First-principles data

## SrY2O4 (strontium yttrium oxide) (Fd-3m), Mg_Y, under the most favorable growth conditions for the defect
r²SCAN with HSE06 band edges results
formation energy at the VBM for charge state +1: 2.00 eV
formation energy at the VBM for charge state 0: 2.29 eV
formation energy at the VBM for charge state -1: 3.46 eV